{"formula": "CuGaSTe", "sg": "I212121", "xc": "r2SCAN meta-GGA", "volume of the unit cell [Å³]": 363.8, "number of atoms in the cell": 16}
{"formula": "Ge3Se4", "sg": "C2/m, No. 12", "xc": "PET-OMAD-S (machine-learned potential)", "volume of the unit cell [Å³]": 312.7, "number of atoms in the cell": 14, "volume per atom [Å³]": 22.34}
{"formula": "Sc3In3AlN7", "sg": "Cm, No. 8", "xc": "MACE-MPA-0 (machine-learned potential)", "volume of the unit cell [Å³]": 328.5, "number of atoms in the cell": 28, "volume per atom [Å³]": 11.73}
{"formula": "CsNi12Ge4Te8", "sg": "P-6m2, No. 187", "xc": "r2SCAN+rVV10", "volume of the unit cell (25 atoms) [Å³]": 589.5}
{"formula": "Zn2TeSe", "sg": "P-4m2, No. 115", "xc": "Stillinger-Weber (force field)", "volume of the unit cell [Å³]": 102.6, "number of formula units Z": 1}
{"formula": "Ge7Sn3", "sg": "Imm2, No. 44", "xc": "DFT-LDA", "volume of the unit cell [Å³]": 501.2, "number of formula units Z": 2}
{"formula": "CuCd3", "sg": "Pm-3m", "xc": "GGA-PBE", "volume of the unit cell [Å³]": 76.26, "number of atoms in the cell": 4}
{"formula": "WNbMo4", "sg": "P-3m1, No. 164", "xc": "r2SCAN+SOC", "volume of the unit cell (6 atoms) [Å³]": 96.14}